First-principles data

compound  space group  system  functional  remark  result
NaBrF2  P63/mmc  -  LDA  -  softest optical mode frequency at q = 0 (negative if unstable) -48.24 cm^-1
VInSbF6  P3  -  r²SCAN  -  softest optical mode frequency at q = 0 (negative if unstable) 75.86 cm^-1
MgCdZnSe3  Imm2, no. 44  -  PET-MAD-S 1.6 (machine-learned potential)  -  softest optical mode frequency at q = 0 (negative if unstable) 48.25 cm^-1; mean phonon thermal conductivity κph at a temperature of 300 K 7.735 W/m-K; directionally averaged lattice thermal conductivity at 300 K without isotope scattering 8.042 W/m-K
Hf2GaAl3  R-3m, no. 166  -  GGA-PBEsol  -  softest optical mode frequency at q = 0 (negative if unstable) 103.8 cm^-1; phonon resistivity ρph perpendicular to c at T = 300 K 32.84 μΩ cm; phonon-induced electrical resistivity in the c direction at 300 K 26.74 μΩ cm; λep 0.141; electron mean free path at 300 K 13.74 nm
Li2HPSe4  P1, no. 1  -  PET-OMat-S (machine-learned potential)  -  softest optical mode frequency at q = 0 (negative if unstable) 56.34 cm^-1
CaRu2GeAs  I4mm, no. 107  +1% equibiaxial strain in (100), other strain components zero  HSE  -  softest optical mode frequency at q = 0 (negative if unstable) 144.9 cm^-1
CsNaHgS2  I-4m2, no. 119  -  WC  -  softest optical mode frequency at q = 0 (negative if unstable) 40.31 cm^-1
InGaAl3Sb5  Imm2, no. 44  -  r²SCAN  -  softest optical mode frequency at q = 0 (negative if unstable) 41.60 cm^-1
alpha-elemental nitrogen  Pa-3, no. 205  at p = 1 GPa  MACE-MPA-0+D3(BJ) (machine-learned potential)  doubtful: the result may have an error that comes from the set-up or the analysis  softest optical mode frequency at q = 0 (negative if unstable) 41.03 cm^-1
Ge5Si3  Pm, no. 6  +3.6% equibiaxial strain in (001), other strain components zero  MACE-MPA-0 (machine-learned potential)  -  softest optical mode frequency at q = 0 (negative if unstable) 79.37 cm^-1
W2TiSi2C5  R3m  -  r²SCAN  -  softest optical mode frequency at q = 0 (negative if unstable) 51.37 cm^-1
dimanganese nitride  P63/mmc, no. 194  -  HSE  -  softest optical mode frequency at q = 0 (negative if unstable) 168.6 cm^-1
Mg2CdZnTe4  P-42m, no. 111  -  SevenNet-0 (machine-learned potential)  -  softest optical mode frequency at q = 0 (negative if unstable) 39.21 cm^-1
Mg2NbAg3  P4/mmm  -  HSE  -  softest optical mode frequency at q = 0 (negative if unstable) 68.37 cm^-1
ZrWVN2  Cc, no. 9  -  MACE-MPA-0 (machine-learned potential)  -  softest optical mode frequency at q = 0 (negative if unstable) 43.29 cm^-1
MgCdSn2P2As2  P1  +3% uniaxial strain along [100], other dimensions held  HSE  -  softest optical mode frequency at q = 0 (negative if unstable) 65.19 cm^-1
Pt2CuAl  I4/mmm, no. 139  -  PET-MAD-S 1.6 (machine-learned potential)  -  softest optical mode frequency at q = 0 (negative if unstable) 84.33 cm^-1
alpha-tin(II) sulfide  -  -1.5% [010] uniaxial strain  LDA  doubtful: it relaxed to a cell whose proportions differ from the given one's by over 8%  softest optical mode frequency at q = 0 (negative if unstable) 40.17 cm^-1
TiIr4Cu  F-43m, no. 216  -  r²SCAN  -  softest optical mode frequency at q = 0 (negative if unstable) -97.75 cm^-1
Rh3CoGa2  P-3m1, no. 164  -  HSE  -  softest optical mode frequency at q = 0 (negative if unstable) 146.1 cm^-1
rhombohedral elemental antimony  -  (11-20) biaxial strain, ε = +1%  HSE  -  softest optical mode frequency at q = 0 (negative if unstable) 127.9 cm^-1
Zr2S2SeTe  P3m1  -  r²SCAN+D3(BJ)  -  softest optical mode frequency at q = 0 (negative if unstable) 26.21 cm^-1
Cu3In2Ge  P6/mmm  -  MACE-MPA-0 (machine-learned potential)  -  softest optical mode frequency at q = 0 (negative if unstable) 43.06 cm^-1
Ga4In2PSb5  P3m1, no. 156  -  MACE-MPA-0 (machine-learned potential)  -  softest optical mode frequency at q = 0 (negative if unstable) 25.12 cm^-1
CaPdAuZn  R3m, no. 160  -  PET-MAD-S 1.6 (machine-learned potential)  -  softest optical mode frequency at q = 0 (negative if unstable) 77.05 cm^-1
Ru2Si  P-62m, no. 189  -  GGA-PBEsol  -  softest optical mode frequency at q = 0 (negative if unstable) 88.65 cm^-1
SrPdH4  Immm  +3% shear strain between [001] and [100]  r²SCAN  -  softest optical mode frequency at q = 0 (negative if unstable) 106.3 cm^-1; average ε∞ 4.927; polarization-averaged long-wavelength refractive index 2.220
chalcopyrite CuBS2  -  (110) biaxial strain, ε = +3%  GGA-PBEsol  -  softest optical mode frequency at q = 0 (negative if unstable) 96.73 cm^-1; average ε∞ 8.675; polarization-averaged long-wavelength refractive index 2.945
alpha-Zn2V2O7  C2/c  +1% biaxial strain in the (001) plane  r²SCAN  -  softest optical mode frequency at q = 0 (negative if unstable) 75.07 cm^-1; average ε∞ 4.106; polarization-averaged long-wavelength refractive index 2.026
Ca2IrH5  I4mm, no. 107  at the lattice parameters of Sr2IrH5  PET-OMAD-S (machine-learned potential)  -  softest optical mode frequency at q = 0 (negative if unstable) 100.0 cm^-1
RuIn3  P42/mnm, no. 136  (110) biaxial strain, ε = -2.4%  GGA-PBEsol  -  softest optical mode frequency at q = 0 (negative if unstable) 50.01 cm^-1
PtIr2CuAl4  P4mm  -  GGA-PBEsol  -  softest optical mode frequency at q = 0 (negative if unstable) 65.89 cm^-1; phonon resistivity ρph perpendicular to c at T = 300 K 16.45 μΩ cm; phonon-induced electrical resistivity in the c direction at 300 K 22.53 μΩ cm; λep 0.379; electron mean free path at 300 K 17.36 nm